Calculated properties

formula	symmetry	theory	result
Ca₄SOF₄	C2/m	DFT (LDA)	volume of the unit cell (20 atoms) 290.6 Å³
Hf4CN3	Pm-3m	SevenNet-l3i5 (machine-learned potential)	volume of the unit cell (8 atoms) 95.03 Å³; volume per atom 11.88 Å³
InGaAlN3	I4mm	DFT-r2SCAN	volume of the unit cell (12 atoms) 130.8 Å³
MnNi₅	Cmmm	SevenNet-l3i5 (machine-learned potential)	volume of the unit cell (Z = 2) 131.7 Å³; volume per atom 10.98 Å³